Simulation summary

With r²SCAN+rVV10, we obtain for monoclinic CsAgCdBr4 (P21/m) a volume of the conventional unit cell (Z = 2) of 464.7 Å³ and a volume per atom of 33.19 Å³.
With r²SCAN+U+rVV10, we obtain for rhombohedral FeTa3O6F6 (R-3) a cell volume (hexagonal axes) of 650.9 Å³, a number of formula units Z of 3 and a volume per atom of 13.56 Å³.
With r²SCAN, we obtain for monoclinic BaGa2As2 (P21/c) a cell volume V of 520.6 Å³ and a number of formula units Z of 4.
Calculations on monoclinic La2ScAlO6 (C2/m) with HSE yield a unit-cell volume (20 atoms) of 239.9 Å³.
Calculations on tetragonal Hg2Ca2AsSb (P4mm) with GGA-PBEsol yield a unit cell volume of 171.3 Å³, a number of formula units Z of 1 and a volume per atom of 28.55 Å³.
Calculations on orthorhombic thallium lead iodide (Pnma) with r²SCAN yield a volume of the conventional unit cell of 836.7 Å³ and a number of formula units Z of 4.
With PET-OMat-S+D3(BJ) (machine-learned potential), we obtain for orthorhombic selenium dioxide (Pmc21) a volume of the unit cell of 175.6 Å³ and a number of atoms in the cell of 12.
With PET-MAD-S 1.6 (machine-learned potential), we obtain for hexagonal ScTi3In3 (P63/m) a volume of the unit cell (14 atoms) of 280.1 Å³.
Calculations on CuPt-ordered GaAlAs2 (R3m) with GGA-PBEsol yield a cell volume V (hexagonal axes) of 273.8 Å³ and a number of formula units Z of 3.
With PET-OMat-S (machine-learned potential), we obtain for tetragonal Pd5ZnBi (P4/mmm) a cell volume V of 123.0 Å³, a number of formula units Z of 1 and a volume per atom of 17.57 Å³.
With r²SCAN, we obtain for triclinic NbGe3 (P-1) a cell volume (Z = 20) of 1454 Å³.
With MACE-MPA-0 (machine-learned potential), we obtain for orthorhombic MgZnO2 (Pmc21) a unit cell volume of 97.92 Å³ and a number of formula units Z of 2.
With revPBE, we obtain for orthorhombic GaAl2Sb2As (Imm2) a volume of the conventional unit cell (12 atoms) of 341.0 Å³ and a volume per atom of 28.42 Å³.
Calculations on β-copper(I) tetraiodomercurate(II) with GGA-PBEsol yield a volume of the unit cell (Z = 2) of 444.0 Å³ and a volume per atom of 31.71 Å³.
Calculations on rhombohedral CaSr4 (R-3m) with r²SCAN yield a volume of the conventional unit cell (hexagonal axes) of 798.0 Å³ and a number of formula units Z of 3.
Calculations on Sc2S (P-3m1) with rMS-RPBEl yield a volume of the conventional unit cell (3 atoms) of 64.00 Å³.